DFT results

1. rhombohedral KCd4P3 [R-3m]: r2SCAN meta-GGA mass per unit volume 4.92 g/cm³, formation energy ΔEcp relative to the most competing phases -32 meV/atom, cohesive energy (E_coh) 2.22 eV atom⁻¹
2. orthorhombic La2RhSn4 [Amm2]: r²SCAN+rVV10 mass per unit volume 7.61 g/cm³, formation energy ΔEcp relative to the most competing phases 33 meV/atom, cohesive energy (E_coh) 4.84 eV atom⁻¹, electronic density of states at the Fermi level N(EF) 0.52 per eV per atom
3. rhombohedral La12Ni3Zn4 [R3]: r²SCAN+rVV10 mass per unit volume 6.56 g/cm³, formation energy ΔEcp relative to the most competing phases 58 meV/atom, cohesive energy (E_coh) 3.98 eV atom⁻¹, electronic density of states at the Fermi level N(EF) 1.08 per eV per atom
4. CaIrGe2 [Immm]: r2SCAN meta-GGA mass per unit volume 8.11 g/cm³, formation energy ΔEcp relative to the most competing phases 23 meV/atom, cohesive energy (E_coh) 4.89 eV atom⁻¹, electronic density of states at the Fermi level N(EF) 0.52 per eV per atom
5. beta-PbO [Pbcm]: rev-vdW-DF2 mass per unit volume 9.33 g/cm³, formation energy ΔEcp relative to the most competing phases -188 meV/atom; vs measured: density 9.6 g/cm³ (β, orthorhombic (massicot))
6. O3-KCrS2: r²SCAN+rVV10 mass per unit volume 3.20 g/cm³, formation energy ΔEcp relative to the most competing phases -67 meV/atom, cohesive energy (E_coh) 3.99 eV atom⁻¹
7. monoclinic K2NbO3(OH) [Cm]: r2SCAN meta-GGA mass per unit volume 3.65 g/cm³, cohesive energy (E_coh) 4.99 eV atom⁻¹
8. rhombohedral Cs2TlBiF6 [R-3]: r²SCAN+rVV10 mass per unit volume 5.87 g/cm³, cohesive energy (E_coh) 3.82 eV atom⁻¹
9. monoclinic B3Se2S3I4 [Pm], spin-restricted: r²SCAN+rVV10 mass per unit volume 3.64 g/cm³, cohesive energy (E_coh) 3.51 eV atom⁻¹
10. tetragonal Rb2Sr(O2)2He [I-42d]: r2SCAN meta-GGA mass per unit volume 3.94 g/cm³, formation energy ΔEcp relative to the most competing phases 20 meV/atom, cohesive energy (E_coh) 3.19 eV atom⁻¹
11. hexagonal Ni3Ga2Al [P6/mmm]: r2SCAN meta-GGA mass per unit volume 6.86 g/cm³, formation energy ΔEcp relative to the most competing phases 65 meV/atom, cohesive energy (E_coh) 4.30 eV atom⁻¹, electronic density of states at the Fermi level N(EF) 0.36 per eV per atom
12. monoclinic Sc3Ga5O12 [P21]: r2SCAN meta-GGA mass per unit volume 5.01 g/cm³, formation energy ΔEcp relative to the most competing phases 20 meV/atom, cohesive energy (E_coh) 5.75 eV atom⁻¹
13. PbHfO3 [Pnma]: r²SCAN+rVV10 mass per unit volume 10.03 g/cm³, formation energy ΔEcp relative to the most competing phases 78 meV/atom, cohesive energy (E_coh) 6.42 eV atom⁻¹
14. tetragonal Li2CdGeTe4 [I-42m]: r²SCAN+rVV10 mass per unit volume 4.82 g/cm³, formation energy ΔEcp relative to the most competing phases 15 meV/atom, cohesive energy (E_coh) 2.91 eV atom⁻¹
15. monoclinic K2AgCoF6 [C2/m]: r²SCAN+U mass per unit volume 3.97 g/cm³
16. ScGe [Pm-3m]: DFT (PBE) mass per unit volume 5.01 g/cm³, formation energy ΔEcp relative to the most competing phases 296 meV/atom, cohesive energy (E_coh) 4.46 eV atom⁻¹, electronic density of states at the Fermi level N(EF) 1.33 per eV per atom
17. monoclinic Na2Ni3O6 [C2/m]: r²SCAN+U mass per unit volume 4.63 g/cm³
18. orthorhombic CuB3As2S2 [Pmn21]: r2SCAN meta-GGA mass per unit volume 4.59 g/cm³, cohesive energy (E_coh) 4.30 eV atom⁻¹
19. tetragonal LiPbSn2 [P4/mmm]: r2SCAN meta-GGA mass per unit volume 7.30 g/cm³, formation energy ΔEcp relative to the most competing phases 81 meV/atom, cohesive energy (E_coh) 2.81 eV atom⁻¹, electronic density of states at the Fermi level N(EF) 0.36 per eV per atom
20. monoclinic PbGe(AsO4)2 [C2/m]: r2SCAN meta-GGA mass per unit volume 5.80 g/cm³, formation energy ΔEcp relative to the most competing phases 24 meV/atom, cohesive energy (E_coh) 4.41 eV atom⁻¹
21. monoclinic GeWO4 [C2/m]: r²SCAN+U mass per unit volume 8.59 g/cm³
22. rhombohedral AgNbO3 [R3c]: r²SCAN+rVV10 mass per unit volume 6.81 g/cm³, formation energy ΔEcp relative to the most competing phases -6 meV/atom, cohesive energy (E_coh) 5.82 eV atom⁻¹; vs measured: AgNbO3 (perovskite type): density 6.782 g/cm³ (X-ray cell volume)
23. monoclinic CsCrSbO6 [P21/m]: r2SCAN meta-GGA mass per unit volume 4.14 g/cm³, formation energy ΔEcp relative to the most competing phases 1 meV/atom, cohesive energy (E_coh) 4.44 eV atom⁻¹
24. Bi2O3 [Pnma]: r²SCAN+D4 mass per unit volume 9.26 g/cm³; vs measured: Bi2O3 (α, P21/c): density 9.2 g/cm³ (directly measured density)